{"formula": "pyrite-type RuTe2", "xc": "DFT (PBE)", "volume of the conventional unit cell (12 atoms) [Å³]": 278.1}
{"formula": "Pd2CuAl3", "sg": "P-3m1", "xc": "DFT (LDA)", "unit cell volume (Z = 1) [Å³]": 80.27, "volume per atom [Å³]": 13.38}
{"formula": "tetragonal FeB", "sg": "I4_1/amd, #141", "xc": "revTPSS", "volume of the conventional unit cell (Z = 8) [Å³]": 125.2}
{"formula": "monoclinic CaGeVO5", "sg": "C2/c, #15", "xc": "r2SCAN+U", "volume of the unit cell [Å³]": 378.2, "number of atoms in the cell": 32}
{"formula": "orthorhombic BiTeCl", "sg": "Amm2, #38", "xc": "r2SCAN+D4", "cell volume [Å³]": 231.5, "number of formula units Z": 2}
{"formula": "ZrZn3", "sg": "Pm-3m", "xc": "PET-OMat-S (machine-learned potential)", "unit cell volume [Å³]": 67.47, "number of atoms in the cell": 4}
{"formula": "monoclinic KAgTl2O2", "sg": "Cm, #8", "xc": "DFT (r2SCAN)", "volume of the conventional unit cell [Å³]": 264.2, "number of formula units Z": 2}
{"formula": "trigonal Cu2MnSbO4", "sg": "P-3m1, #164", "xc": "r2SCAN+U", "unit cell volume [Å³]": 110.7, "number of atoms in the cell": 8}